ScZr₉Al₂ in P4/mmm | r²SCAN | shear elastic modulus: 47.3 GPa | Young's modulus E: 122 GPa | Poisson's ratio ν: 0.28 | crystallographic density Dx: 5.83 g cm⁻³ | B: 93.6 GPa | A^U: 0.57
PbMnF₆ in Fm-3m | HSE | calculated energy band gap: 3.88 eV
Bi2ZnPtO6 in P21/c | r²SCAN | ε(0): 28.3
YSc₂IrO₈ in Cmmm | r²SCAN | intraband plasma frequency: 0.96 eV | Fermi velocity vF (rms): 1.58 ×10⁵ m/s | bulk resistivity × electron mean free path: 89.3 ×10⁻¹⁶ Ω m² | lowest plasma frequency ωp: 0.24 eV | largest intraband plasma frequency: 1.19 eV | product of bulk resistivity and mean free path (ρ0λ) along the optimal axis: 59.0 ×10⁻¹⁶ Ω m²
cinnabar-type CdTe in P3121 | PET-MAD-S 1.6 (machine-learned potential) | lowest ω_opt(Γ) (< 0 if imaginary): 26.46 cm-1
Ca2Rh3Pt in R-3m, at 2.5 GPa | TASK | density of states N(E) averaged over approximately EF ± 0.2 eV: 0.672 states/eV per atom
ScTaB₄ in Immm | r²SCAN | 11 component of the elastic stiffness tensor in Voigt notation: 637 GPa | 12 component of the elastic stiffness tensor in Voigt notation: 57.9 GPa | 13 component of the elastic stiffness tensor in Voigt notation: 127 GPa | 22 component of the elastic stiffness tensor in Voigt notation: 652 GPa | 23 component of the elastic stiffness tensor in Voigt notation: 116 GPa | 33 component of the elastic stiffness tensor in Voigt notation: 460 GPa
AgAuS₂ in C2/m | HSE | calculated direct gap Eg^dir: 1.29 eV | bandgap calculated with spin–orbit coupling (SOC): 0.25 eV | calculated minimum direct band gap with spin-orbit coupling: 1.40 eV